{"formula": "CaLaFeVO₆", "sg": "Pc, No. 7", "xc": "DFT-HSE06", "max. abs. magnetic moment per Fe atom (within atomic spheres) [μB]": 4.01, "max. abs. magnetic moment per V atom (within atomic spheres) [μB]": 0.75}
{"formula": "Ti₃AlP₄", "sg": "Pm, No. 6", "xc": "r2SCAN+rVV10", "decomposition energy (negative if stable) [meV atom⁻¹]": 81, "E_coh per atom [eV/atom]": 5.19, "D(EF) [per eV per atom]": 0.34}